Computed values

## Zn4TeSe3 [R3m], Li on Zn's site, site 3a at 0 0 0.75, in the growth that favours it most
r²SCAN+rVV10 with HSE06 band edges results
E_form at the VBM (q = 0): 0.48 eV
E_form at the VBM (q = -1): 0.56 eV

## Ca₂Pt₃O₈ [R3̄m], point defect Ca_Pt, in equilibrium with the competing phases the host would decompose into
r²SCAN with HSE06 band edges results
remark: further charges may be stable
E_form at the VBM (q = -1): 3.00 eV
E_form at the VBM (q = -2): 4.51 eV

## Ca₃SiO [Imma], point defect O_Si, at the chemical potential limit most favorable to the defect
r²SCAN with HSE06 band edges results
remark: further charges may be stable
E_form at the VBM (q = +2): 2.51 eV
E_form at the VBM (q = +1): 2.23 eV
E_form at the VBM (q = 0): 2.56 eV

## Ba₂OTe [P4/nmm], point defect Teᵢ, at the chemical potential limit most favorable to the defect
r²SCAN+rVV10 with HSE06 band edges results
E_form at the VBM (q = 0): 2.46 eV
E_form at the VBM (q = -1): 4.76 eV
E_form at the VBM (q = -2): 7.07 eV

## zinc tantalate [Pbcn], point defect Sm_Zn, at the chemical potential limit most favorable to the defect
r²SCAN with HSE06 band edges results
remark: further charges may be stable
E_form at the VBM (q = +1): -2.52 eV

## Ba3In2O6 [I4/mmm], interstitial H, in the growth that favours it most
r²SCAN with HSE06 band edges results
E_form at the VBM (q = -1): 2.64 eV

## Ga2SiS [I-42d], interstitial H, in the growth that favours it most
r²SCAN with HSE06 band edges results
E_form at the VBM (q = +1): 0.57 eV
E_form at the VBM (q = -1): 3.18 eV

## rubidium periodate [I4₁/a], point defect F_O, in equilibrium with the competing phases the host would decompose into
r²SCAN with HSE06 band edges results
E_form at the VBM (q = +1): -1.55 eV
E_form at the VBM (q = 0): 0.98 eV
E_form at the VBM (q = -1): 3.59 eV